{"compound": "Bi1 Mg1 O3", "space_group": "P2_1/c", "system": "holes", "method": "HSE06 + spin-orbit coupling", "maximum power factor divided by relaxation time at 300 K [×10¹⁰ W/(m K² s)]": 14, "maximum power factor divided by relaxation time at 600 K [×10¹⁰ W/(m K² s)]": 25, "maximum power factor divided by relaxation time at 900 K [×10¹⁰ W/(m K² s)]": 30}
{"compound": "wurtzite-stannite Cu2ZnGeS4", "space_group": "Pmn21", "system": "electrons", "method": "r²SCAN + spin-orbit coupling", "remark": "The undoped crystal's own electrons and holes change the coefficient by 10 μV/K or more up to 10¹⁸ per cm³ at 900 K, and the second set's often at heavier doping and lower temperature too. Those values hang on the gap, and on giving electrons and holes the same relaxation time. r2SCAN usually makes a gap too narrow. HSE06 gives these bands a gap of 1.77 eV", "maximum power factor divided by relaxation time at 300 K [×10¹⁰ W/(m K² s)]": 7.6, "maximum power factor divided by relaxation time at 600 K [×10¹⁰ W/(m K² s)]": 21, "maximum power factor divided by relaxation time at 900 K [×10¹⁰ W/(m K² s)]": 33}
{"compound": "anti-K2NiF4-type Ba4As2O", "system": "holes", "method": "HSE06 + spin-orbit coupling", "maximum power factor divided by relaxation time at 300 K [×10¹⁰ W/(m K² s)]": 6.1, "maximum power factor divided by relaxation time at 600 K [×10¹⁰ W/(m K² s)]": 19, "maximum power factor divided by relaxation time at 900 K [×10¹⁰ W/(m K² s)]": 34}
{"compound": "Ag2 La2 O10 Ti3", "space_group": "I4/mmm", "system": "electrons", "method": "r²SCAN + spin-orbit coupling", "peak thermoelectric power factor per relaxation time at 300 K for a thermopower magnitude of 100 μV/K or more [×10¹⁰ W/(m K² s)]": 4.0, "peak thermoelectric power factor per relaxation time at 600 K for a thermopower magnitude of 100 μV/K or more [×10¹⁰ W/(m K² s)]": 8.0, "peak thermoelectric power factor per relaxation time at 900 K for a thermopower magnitude of 100 μV/K or more [×10¹⁰ W/(m K² s)]": 25}
{"compound": "Hg3Te2Cl2", "space_group": "I213", "system": "electrons", "method": "r²SCAN + spin-orbit coupling", "maximum power factor divided by relaxation time at 300 K [×10¹⁰ W/(m K² s)]": 10, "maximum power factor divided by relaxation time at 600 K [×10¹⁰ W/(m K² s)]": 28, "maximum power factor divided by relaxation time at 900 K [×10¹⁰ W/(m K² s)]": 48}
{"compound": "Cs2PdH4", "space_group": "P42/mnm", "system": "holes", "method": "r²SCAN + spin-orbit coupling", "remark": "The holes are so heavy that they may hop rather than move in bands, which the calculation assumes", "maximum power factor divided by relaxation time at 300 K [×10¹⁰ W/(m K² s)]": 9.1, "maximum power factor divided by relaxation time at 600 K [×10¹⁰ W/(m K² s)]": 8.1, "maximum power factor divided by relaxation time at 900 K [×10¹⁰ W/(m K² s)]": 6.7}
{"compound": "CuAu-ordered GaAs0.5P0.5", "space_group": "P-4m2", "system": "holes", "method": "HSE06 + spin-orbit coupling", "peak thermoelectric power factor per relaxation time at 300 K for a thermopower magnitude of 100 μV/K or more [×10¹⁰ W/(m K² s)]": 7.7, "peak thermoelectric power factor per relaxation time at 600 K for a thermopower magnitude of 100 μV/K or more [×10¹⁰ W/(m K² s)]": 33}
{"compound": "SrAs3", "space_group": "C2/m", "system": "electrons", "method": "r²SCAN + spin-orbit coupling", "remark": "The undoped crystal's own electrons and holes change the coefficient by 10 μV/K or more up to 10²⁰ per cm³ at 300 K, up to 10²⁰ at 600 K and up to 10²⁰ at 900 K, and the second set's often at heavier doping and lower temperature too. Those values, of which some even have their sign reversed, hang on the overlap, and on giving electrons and holes the same relaxation time. r2SCAN can close a real gap", "maximum power factor divided by relaxation time at 300 K [×10¹⁰ W/(m K² s)]": 8.4, "maximum power factor divided by relaxation time at 600 K [×10¹⁰ W/(m K² s)]": 30, "maximum power factor divided by relaxation time at 900 K [×10¹⁰ W/(m K² s)]": 55}
{"compound": "K2 O3 S1", "space_group": "P-3m1", "system": "electrons", "method": "r²SCAN + spin-orbit coupling", "maximum power factor divided by relaxation time at 300 K [×10¹⁰ W/(m K² s)]": 14, "maximum power factor divided by relaxation time at 600 K [×10¹⁰ W/(m K² s)]": 24, "maximum power factor divided by relaxation time at 900 K [×10¹⁰ W/(m K² s)]": 26}
{"compound": "Cu1 Pr1 Sn1", "space_group": "P6_3/mmc", "system": "electrons", "method": "DFT-HSE06", "maximum power factor divided by relaxation time at 300 K [×10¹⁰ W/(m K² s)]": 1.9, "maximum power factor divided by relaxation time at 600 K [×10¹⁰ W/(m K² s)]": 5.9, "maximum power factor divided by relaxation time at 900 K [×10¹⁰ W/(m K² s)]": 11}
{"compound": "CdGaSbS", "space_group": "R3m", "system": "electrons", "method": "r²SCAN + spin-orbit coupling", "remark": "The undoped crystal's own electrons and holes change the coefficient by 10 μV/K or more up to 10¹⁸ per cm³ at 600 K and up to 10¹⁸ at 900 K, and the second set's often at heavier doping and lower temperature too. Those values hang on the gap, and on giving electrons and holes the same relaxation time. r2SCAN usually makes a gap too narrow. HSE06 gives these bands a gap of 0.68 eV", "peak thermoelectric power factor per relaxation time at 900 K for a thermopower magnitude of 100 μV/K or more [×10¹⁰ W/(m K² s)]": 7.6}
{"compound": "CsSbClF3", "space_group": "I-42m", "system": "holes", "method": "r²SCAN + spin-orbit coupling", "maximum power factor divided by relaxation time at 300 K [×10¹⁰ W/(m K² s)]": 7.7, "maximum power factor divided by relaxation time at 600 K [×10¹⁰ W/(m K² s)]": 9.0, "maximum power factor divided by relaxation time at 900 K [×10¹⁰ W/(m K² s)]": 7.8}